Simulation summary

Crystal, Space group, Functional, Result
CsSr2OsO5, Immm, r2SCAN shifted to the HSE06 gap, calculated absorption onset energy minus bandgap 0.10 eV; direct absorption onset at α = 10 μm⁻¹ 2.80 eV; absorption coefficient at 589 nm from direct transitions 0.00 per μm; η_max of an ideal 0.5 μm thick solar cell (direct transitions only) 7.9 %
cubic KZnF₃(110)/tetragonal SnO₂(100), -, r2SCAN+rVV10, work of separation 1.55 J/m^2; shortest distance across the interface 2.00 Å; interface dipole -0.847 eV